Calculated properties

With mBEEF, we obtain for AgK$_{2}$Rb$_{3}$Sb$_{2}$ (space group #166) a volume of the conventional unit cell (hexagonal axes, 24 atoms) of 965.1 Å³.

Calculations on ScPm$_{15}$Se$_{8}$O$_{48}$ (space group #1) with r2SCAN yield a volume of the conventional unit cell of 926.6 Å³, a number of formula units Z of 1 and a volume per atom of 12.87 Å³.

With r2SCAN+rVV10, we obtain for CaH$_{2}$ (space group #225) a volume of the conventional unit cell (12 atoms) of 157.3 Å³ and a volume per atom of 13.11 Å³.

Calculations on Ir$_{3}$O (space group #147) with SCAN yield a volume of the conventional unit cell (Z = 2) of 117.1 Å³.